Mg₂Al₂S₅ (P3̄m1) was studied in r2SCAN+rVV10, where its layer thickness between outermost nuclei equals 11.97 Å, its layer strain when freed equals 0.0 %, its layer spacing in the crystal equals 15.21 Å and its shortest contact between layers equals 3.88 Å.